Simulation summary

r2SCAN + spin-orbit coupling run on Bi12CoO20 (I23) finished: orbital moments (spins along a, Co) = 0.035 μB
r2SCAN + spin-orbit coupling run on Rb2VCl4F (P4/mmm) finished: orbital moments (spins along c, V) = -0.034 μB
r2SCAN + spin-orbit coupling run on K2MnBr4Cl2 (I4/mmm, #139) finished: orbital moments (spins along c, Mn) = 0.047 μB, orbital moments (spins along [110], Mn) = 0.017 μB, orbital moments (spins along [110], Br) = 0.007 μB
r2SCAN + spin-orbit coupling run on Zr3VFe4 (P4/mmm, #123) finished: orbital moments (spins along c, V) = -0.026 μB, orbital moments (spins along a, V) = -0.032 μB
r2SCAN + spin-orbit coupling run on Hf4VIn3 (P4/mmm) finished: orbital moments (spins along c, V) = -0.125 μB, orbital moments (spins along a, V) = -0.105 μB
r2SCAN + spin-orbit coupling run on Mo8Fe (I4/mmm, #139) finished: orbital moments (spins along c, Fe) = 0.071 μB, orbital moments (spins along a, Fe) = 0.065 μB
r2SCAN + spin-orbit coupling run on Ni4CoPdSe8 (F-43m, #216) finished: orbital moments (spins along a, Ni) = 0.031 μB, orbital moments (spins along a, Co) = 0.104 μB, orbital moments (spins along a, Pd) = 0.024 μB
r2SCAN + spin-orbit coupling run on HfCrGa5 (P4/mmm, #123) finished: orbital moments (spins along c, Cr) = -0.029 μB
r2SCAN + spin-orbit coupling run on VMoCo6 (P4/mmm, #123) finished: orbital moments (spins along c, V) = -0.009 μB, orbital moments (spins along a, V) = -0.010 μB
r2SCAN + spin-orbit coupling run on Y3Ni7Rh2 (R-3m) finished: orbital moments (spins along c, Rh) = 0.055 μB
r2SCAN + spin-orbit coupling run on TiTaMn2 (Fm-3m, #225) finished: orbital moments (spins along a, Ti) = -0.015 μB, orbital moments (spins along a, Ta) = -0.020 μB, orbital moments (spins along a, Mn) = 0.015 μB
r2SCAN + spin-orbit coupling run on Ca3AgO4 (Cmmm, #65) finished: orbital moments (spins along b, Ag) = 0.006 μB, orbital moments (spins along a, Ag) = 0.079 μB